Simulation summary

cubic MgCaCs₂F₆ (Fm-3m) was studied in PET-MAD-S 1.6 (machine-learned potential), where its bulk modulus B0 equals 64 GPa.

Y2Ni3PtP4 (P-4m2) was studied in r²SCAN, where its bulk modulus B0 equals 156 GPa.

Within r²SCAN, Hf4CuGe4 (C2/m) is found to have a bulk modulus B0 of 144 GPa.

rhombohedral In₃La₄ (R-3) was studied in r²SCAN, where its bulk modulus B0 equals 42 GPa.

Within r2SCAN+U, Y8Ti5Tc3O28 (R-3m) is found to have a bulk modulus B0 of 202 GPa.

Within r²SCAN, orthorhombic RhZr₃O (Cmcm) is found to have a bulk modulus B0 of 167 GPa.

Sr3ZnAl3 (C2/m) was studied in r²SCAN, where its bulk modulus B0 equals 34 GPa.

rhombohedral Ga₂In₅As₇ (R3m) was studied in PET-OMAD-S (machine-learned potential), where its bulk modulus B0 equals 54 GPa.

Within r2SCAN+rVV10, CsI (Fm-3m) is found to have a bulk modulus B0 of 11 GPa. Experimentally, CsI (Pm-3m) has a bulk modulus of 12.6 GPa.

tetragonal Pd₅MnMg₄ (P4/mmm) was studied in GGA-PBEsol (remark: not the ground state), where its bulk modulus B0 equals 113 GPa.

α-Ca was studied in r²SCAN, where its bulk modulus B0 equals 18 GPa. In the lab, it shows a bulk modulus of 17.2 GPa (fcc, 298 K, annealed).

hexagonal ZnSc₆Te₂ (P-62m) was studied in r²SCAN, where its bulk modulus B0 equals 74 GPa.

Within r2SCAN+rVV10, Na3GdCl6 (R-3) is found to have a bulk modulus B0 of 24 GPa.

Within r²SCAN, monoclinic TaHf₂Ca₃N₆ (C2/m) is found to have a bulk modulus B0 of 192 GPa.

monoclinic Cu₂PtRh (C2/m) was studied in r²SCAN, where its bulk modulus B0 equals 216 GPa.

Within r2SCAN+U, monoclinic Ti₂NpO₆ (C2/m) is found to have a bulk modulus B0 of 164 GPa.